Computed values

Calculations on PbRb2Cl6 [Fm-3m] with LDA yield a cell volume (36 atoms) of 963.3 Å³.
Calculations on CdMg3 [P63/mmc] with vdW-DF-cx yield a unit-cell volume of 172.1 Å³ and a number of formula units Z of 2.
Calculations on baddeleyite-type NbON with HSE06 yield a cell volume (Z = 4) of 126.7 Å³.
Calculations on Al3Ga2Se8 [C2/m] with PBEsol yield a unit cell volume of 562.2 Å³ and a number of atoms in the cell of 26.
Calculations on Pt5La [P6/mmm] with PET-OMAD-S (machine-learned potential) yield a cell volume V of 110.6 Å³ and a number of atoms in the cell of 6.
With optB88-vdW, we obtain for HfPbO2S [P4/mmm] a cell volume V of 87.45 Å³ and a number of formula units Z of 1.
Calculations on FeCo3Cu2 [P2/m] with r²SCAN yield a volume of the unit cell of 67.76 Å³ and a number of atoms in the cell of 6.
With r²SCAN, we obtain for NiLu2Ge6 [Amm2] a unit cell volume (18 atoms) of 329.9 Å³ and a volume per atom of 18.33 Å³.